First-principles data

CaLaZn₂Ga₂ (P3̄m1) by r2SCAN → absorption cross section per unit volume of a small sphere in water from 400 to 700 nm 22 μm²/μm³, absorption cross section per unit volume of a small sphere in water from 700 to 1350 nm 5.4 μm²/μm³
BiScO4 (Cmmm), electrons by r²SCAN with spin–orbit coupling (remark: The undoped crystal's own electrons and holes change the coefficient by 10 μV/K or more up to 10¹⁸ per cm³ at 900 K, and the second set's often at heavier doping and lower temperature too. Those values hang on the gap, and on giving electrons and holes the same relaxation time. r2SCAN usually makes a gap too narrow. HSE06 gives these bands a gap of 1.80 eV) → max. power factor/τ (Seebeck magnitude ≥ 100 μV/K, T = 600 K) 5.9 ×10¹⁰ W/(m K² s), max. power factor/τ (Seebeck magnitude ≥ 100 μV/K, T = 900 K) 13 ×10¹⁰ W/(m K² s)
UTiSe4 (P2/m) by r²SCAN+rVV10 → exfoliation energy per unit area 18.7 meV/Å², E_exf 80 meV/atom, density of states D(EF) of the free-standing layer 0.42 per eV per atom, work function of the layer 5.36 eV
InAs/Al0.3125Ga0.6875Sb on GaSb(001) by HSE06 with spin–orbit coupling → CBM of Al₀.₃₁₂₅Ga₀.₆₈₇₅Sb relative to InAs 1.19 eV, VBM of InAs relative to Al₀.₃₁₂₅Ga₀.₆₈₇₅Sb -0.468 eV, calculated bandgap of InAs 0.263 eV, calculated bandgap of Al₀.₃₁₂₅Ga₀.₆₈₇₅Sb 0.984 eV
Mg₈PdAu₂ (C2/m) by r2SCAN → DOS at the Fermi level (SOC included) 0.32 per eV per atom
Sr₃Sc₂Si₃O₁₂ (Ia3̄d) by r2SCAN → bulk modulus K 140 GPa
Na₂InBiCl₆ (R3) by LDA → calculated energy gap 2.6 eV
Ba₃Sr₂Bi₃ (P6₃/mcm) by r²SCAN+rVV10 → volume dependence of the magnetic moment, ∂ln m/∂ln V 0.02, B 27.2 GPa
P63mc BeO(10-10) on Pnma GdAlO3(110) by r²SCAN+rVV10 with HSE06 band edges (remark: 4f levels left out) → VBM of BeO relative to GdAlO₃ 0.562 eV, CBM of BeO relative to GdAlO₃ 3.32 eV
niobium dihydride/aluminum nitride (101̄0) metal-semiconductor junction by r2SCAN → energy per unit interface area 2.34 J m⁻²
CoSbS₃ (Pnma), at 600 kelvin by r2SCAN → lattice thermal conductivity κL of an individual 100 nm crystallite along the a axis 0.73 W/m-K, phonon thermal conductivity in the b direction inside one 100 nm grain 3.4 W/m-K, intragrain lattice thermal conductivity along c for a grain size of 100 nm 0.53 W/m-K
La₄Pt₃Si (Pmm2) by r2SCAN → interband part of Im ε(ω) at a photon energy of 3 eV 13, interband part of Im ε(ω) at a photon energy of 5 eV 8.5
La3NiAl2O9 (P-3m1) by r2SCAN → Curie point Tc 195 K, MFA critical temperature Tc 345 K, ΘCW 345 K, energy span of the magnon dispersion 274 meV
Li3Cu4SnO8 (C2/m) by r2SCAN → shortest Cu–O distance 1.92 angstrom, shortest Li–O distance 2.04 angstrom, shortest Sn–O distance 2.05 angstrom
HfSnSe₃Te (P3m1) by optB88-vdW (remark: without LO-TO splitting) → highest phonon wavenumber at q = 0 (without LO–TO splitting) 237 cm-1
Ba₂LaRuO₆ (R3̄), uniaxial [112̄0] strain of -1% by HSE06 (remark: not the ground state; without LO-TO splitting) → highest phonon wavenumber at q = 0 (without LO–TO splitting) 760 cm-1